Calculated properties

Crystal & Space group & Functional & Result \\
\hline
CuMnInSe$_3$ & Cm & r2SCAN+rVV10 & number of electrons in occupied 3d states per Cu atom 9.8; copper 3d band centre (filled states only, valence band top at zero) -1.64 eV; number of electrons in occupied 3d states per Mn atom 5.3; manganese 3d band centre (filled states only, valence band top at zero) -3.23 eV; number of electrons in occupied 5s states per In atom 1.0; indium 5s band centre (filled states only, valence band top at zero) -6.78 eV \\
Pa$_2$O$_4$F & R$\bar{3}$m & DFT-r2SCAN & number of electrons in occupied 6d states per Pa atom 1.4; protactinium 6d band centre (filled states only, Fermi level at zero) -6.79 eV; number of electrons in occupied 5f states per Pa atom 1.6; protactinium 5f band centre (filled states only, Fermi level at zero) -3.89 eV; number of electrons in occupied 2p states per O atom 4.6; oxygen 2p band centre (filled states only, Fermi level at zero) -5.53 eV \\